Calculated properties

crystal & symmetry & method & result \\
\hline
Li$_{2}$MgSe$_{2}$ & P-3m1 & r²SCAN+rVV10 & ρ 3.52 g/cm^3; energy above the convex hull of competing phases 21 meV per atom; cohesive energy of the solid 3.51 eV per atom \\
BaNb$_{4}$O$_{6}$ & P4/mmm & r²SCAN+rVV10 & ρ 7.01 g/cm^3; energy above the convex hull of competing phases -5 meV per atom; cohesive energy of the solid 6.94 eV per atom; density of states at the Fermi level 0.21 per eV per atom \\